[r²SCAN] monoclinic Ta3Ga7 [#12]: unit-cell volume (Z = 2) = 316.0 Å³
[r²SCAN] HgAl2S4 [I-4]: unit-cell volume (Z = 2) = 319.1 Å³
[r²SCAN] tetragonal Sr2Pt4AgGe3 [#115]: unit-cell volume = 201.0 Å³, number of atoms in the cell = 10
[GGA-PBEsol] trigonal BaOsGeO6 [#149]: unit-cell volume (9 atoms) = 129.7 Å³